Task: estimate the r²SCAN result for a titanium–zinc defect pair (Ti_{In}–Zn_{In}) in bixbyite indium oxide.
Answer: trap level Et − Ev (0/+) 0.26 eV

Q: What does GW (G0W0@HSE06) give for CH4N2Se (Pmc21, No. 26)?
A: The theoretical direct band gap is 5.701 eV.

Task: estimate the Boltzmann transport with scattering in proportion to the density of states (r2SCAN's bands fitted to HSE06's, with spin-orbit coupling) result for UBiBaKO7 (Imma, No. 74) (temperature: 900, bands: hse06, doping: 19).
Answer: Seebeck coefficient α at 900 K for 10¹⁹ cm⁻³ electron doping with relaxation time τ ∝ 1/DOS -650 μV/K and Seebeck coefficient at 900 K and a hole concentration of 10¹⁹ cm⁻³ (scattering rate proportional to the DOS) 477 μV/K

Task: estimate the r2SCAN+rVV10 result for AuSiAs (R3m, No. 160).
Answer: ΔHf -0.06 eV atom⁻¹

Q: What does r²SCAN give for CdPt2Ca2 (Immm, No. 71)?
A: The 11 component of the elastic stiffness tensor in Voigt notation is 144 GPa, the 12 component of the elastic stiffness tensor in Voigt notation is 88.0 GPa, the 13 component of the elastic stiffness tensor in Voigt notation is 50.4 GPa, the 22 component of the elastic stiffness tensor in Voigt notation is 142 GPa, the 23 component of the elastic stiffness tensor in Voigt notation is 41.0 GPa and the 33 component of the elastic stiffness tensor in Voigt notation is 107 GPa.

Q: What does r2SCAN+rVV10 give for RbSiAsS4 (P21/m, No. 11)?
A: The theoretical band gap is 2.28 eV.

Q: What does r²SCAN give for AlAu6CuSr2 (C2/m, No. 12)?
A: The mean Bader effective charge QB of Sr is 1.50 e, the mean Bader effective charge QB of Cu is 0.18 e, the mean Bader effective charge QB of Au is -0.85 e and the mean Bader effective charge QB of Al is 1.92 e.

Task: estimate the LDA result for ordered Mg0.5Cd0.5Y3In2 (P4/mmm, No. 123).
Answer: DOS within ~0.4 eV of EF 0.686 states/eV per atom

Q: What does HSE06 give for a vacant nitrogen site in Hf2CuLaN4 (Cmcm, No. 63) (multiplicity 4, Wyckoff letter c, fractional position 0, 0.44, 0.25) (remark: further charges may be stable)?
A: The trap level Et − Ev (+/2+) is 0.17 eV, the trap depth Ec − Et (+/2+) is 0.84 eV, the trap level Et − Ev (0/+) is 1.01 eV and the trap depth Ec − Et (0/+) is 0.00 eV.

Q: What does HSE06 give for a vacant silicon site in Si2N2O (disilicon dinitride oxide) (Cmc21, No. 36) (remark: v_Si(-4) may not be converged; v_Si can rearrange into a lower defect; shallow levels aren't counted)?
A: The minimum stable charge is -4 e.

Q: What does r²SCAN give for CuPt2Sr4 (R-3m, No. 166)?
A: The CIE L* is 74, the color coordinate a* is -4, the CIELAB b* is 2 and the CIELAB chroma C* is 5.

Q: What does r²SCAN give for the (105) surface plane of NiFeYSi2 (I-4m2, No. 119)?
A: The γ_surf is 1.76 J/m2.

Task: estimate the PBEsol result for Si2Sn (P4/nmm, No. 129).
Answer: theoretical density 4.112 g/cm3, ⟨dNN⟩ 2.498 angstrom, unit cell dimension a 4.187 angstrom, unit cell dimension c 8.059 angstrom and avg. 1NN shell distance (Si site) 3.151 angstrom

Task: estimate the r2SCAN+rVV10 result for tetragonal HgCdTe2(001) [zincblende (100)] on top of trigonal SrMg2Bi2(10-11).
Answer: work of interfacial separation 0.49 J/m2 and minimum interfacial distance 2.85 angstrom

Task: estimate the DD-RSH-CAM result for a sulfur-on-fluorine substitution in Mg2SeO3F2 (Pnma, No. 62) (remark: further charges may be stable).
Answer: trap level Et − Ev (-/0) 4.79 eV and trap depth Ec − Et (-/0) 4.34 eV

Q: What does r²SCAN give for Sc(H2PO4)3 (scandium dihydrogen phosphate) (R3c, No. 161)?
A: The hole eff. mass (ab plane) is 7.5 mₑ and the c-axis hole effective mass is 11 mₑ.

Q: What does r²SCAN give for GaPtMg6 (I4/mmm, No. 139)?
A: The EFG tensor eigenvalue Vzz for Ga is -2.20 ×10²¹ V/m², the quadrupole asymmetry parameter for gallium is 0.00, the absolute value of eQV_zz/h at the gallium nucleus is 9.08 MHz and the highest zero-field quadrupole resonance frequency of the Ga nuclei is 4.54 MHz.

Task: estimate the r²SCAN result for Ru6VTi5 (Immm, No. 71).
Answer: g(EF) 0.32 per eV per atom

Q: What does HSE06 give for MoMg3O6 (R3, No. 146)?
A: The theoretical direct band gap is 3.991 eV.

Task: estimate the r²SCAN result for LiTa3O8 (P21/c).
Answer: 44 component of the elastic stiffness tensor in Voigt notation 75.7 GPa, 55 component of the elastic stiffness tensor in Voigt notation 59.2 GPa, 66 component of the elastic stiffness tensor in Voigt notation 87.1 GPa, 15 component of the elastic stiffness tensor in Voigt notation -4.7 GPa, 25 component of the elastic stiffness tensor in Voigt notation -8.9 GPa and 35 component of the elastic stiffness tensor in Voigt notation -2.0 GPa

Task: estimate the r2SCAN+rVV10 result for RbAgCmTe3 (Cmcm, No. 63).
Answer: Ag 4d partial density of states at the Fermi level per eV per Ag atom 0.26, Cm 6d partial density of states at the Fermi level per eV per Cm atom 0.14, Cm 5f partial density of states at the Fermi level per eV per Cm atom 0.14, Te 5s partial density of states at the Fermi level per eV per Te atom 0.005 and Te 5p partial density of states at the Fermi level per eV per Te atom 0.88

Q: What does r²SCAN give for PtBa2 (R-3m, No. 166)?
A: The magnetization M is 0.00 Bohr magnetons per atom.

Q: What does r2SCAN + SOC give for C34H35N3O2 (P1, No. 1)?
A: The magnitude of the valence-band spin splitting is 0.00 meV and the conduction-electron spin splitting is 0.00 meV.

Task: estimate the B3LYP result for monazite europium phosphate.
Answer: magnetization M 1.00 Bohr magnetons per atom

Task: estimate the r²SCAN result for the (100) surface plane of AlZr3 (I4/mmm, No. 139).
Answer: work function Φ 3.75 eV

Task: estimate the r²SCAN result for CuNa2P (Cmcm, No. 63) (at a temperature of 300 K).
Answer: lattice thermal conductivity κL of an individual 100 nm crystallite along the a axis 2.3 W/mK, b-axis lattice thermal conductivity of a single 100 nm grain 2.0 W/mK and intragranular κ_lat along the c axis (grain size 100 nm) 3.4 W/mK

Q: What does r²SCAN give for InAu2Ba2 (P4/mbm, No. 127)?
A: The hyperbolic bandwidth is 0.00 eV and the average interband ε₂ between 800 and 2500 nm is 27.

Task: estimate the r²SCAN result for BaSb2O6 (P-31m).
Answer: theoretical density 5.56 g/cm3, formation energy with respect to competing phases -155 meV/atom and E_coh 4.76 eV atom⁻¹

Q: What does PBEsol give for BiOF (bismuth oxyfluoride) (R-3m, No. 166) (fixed HoOF cell)?
A: The theoretical band gap is 2.63 eV.
In the lab, unstrained BiOF (P4/nmm) shows a band gap of 3.64 eV.

Q: What does PBEsol give for BaFeSeO6 (P312)?
A: The bulk modulus B is 110 GPa.

Q: What does r²SCAN give for Cu2BS3 (Cc) (at 300 K)?
A: The frequency at 50% cumulative lattice thermal conductivity is 52 1/cm and the frequency at 90% cumulative lattice thermal conductivity is 81 1/cm.

Task: estimate the r²SCAN result for ordered In0.25Ga0.75N (P-43m, No. 215).
Answer: phonon frequency ω of the mode with the highest Raman intensity 516 1/cm, percentage of the total Raman spectral area in the strongest line 44, Raman scattering efficiency S of the strongest mode 210 ×10⁻⁹ per cm per sr, combined scattering efficiency of all Raman-active modes 470 ×10⁻⁹ per cm per sr and average electronic dielectric constant 6.15